First-principles data

C$_{32}$H$_{20}$Cu$_{2}$Mo$_{4}$N$_{4}$O$_{17}$ (space group P$\bar{1}$) by r2SCAN+rVV10 → rigidity modulus 8.1 GPa, modulus of elasticity in tension 21.5 GPa, negative ratio of transverse to axial strain 0.33, theoretical density 2.48 g/cm^3, bulk modulus under hydrostatic loading 18.5 GPa, A^U 6.0
Ba2ScO3F (space group P4/nmm) by r2SCAN → rigidity modulus 43.1 GPa, modulus of elasticity in tension 112 GPa, negative ratio of transverse to axial strain 0.30, theoretical density 5.48 g/cm^3, bulk modulus under hydrostatic loading 91.4 GPa, A^U 0.40
(C$_{4}$H$_{6}$O$_{4}$)(CH$_{4}$ON$_{2}$) (space group P$\bar{1}$) by r2SCAN+rVV10 → rigidity modulus 7 GPa, modulus of elasticity in tension 19 GPa
VWO$_{4}$ (space group Pbcn) by r2SCAN → rigidity modulus 116 GPa, modulus of elasticity in tension 300 GPa